Calculated properties

At the PBEsol level, monoclinic Sc<sub>3</sub>SbTe<sub>2</sub> (#15) shows a cell volume of 588.9 Å³, a number of atoms in the cell of 24 and a volume per atom of 24.54 Å³.
According to r²SCAN, tetragonal LiMn<sub>2</sub>CuAs<sub>2</sub> (#115) has a cell volume (6 atoms) of 102.1 Å³ and a volume per atom of 17.01 Å³.